## HfTi3O8 (R-3m)
r2SCAN meta-GGA results
conventional cell volume (hexagonal axes, 36 atoms): 345.6 Å³